Calculated properties

DFT-r2SCAN predicts that SrCa2Tl3 [P4/mmm] has a conventional cell volume of 181.6 Å³ and a number of formula units Z of 1.
DFT-r2SCAN predicts that TiNi3Al2 [P-3m1] has a cell volume of 147.1 Å³ and a number of atoms in the cell of 12.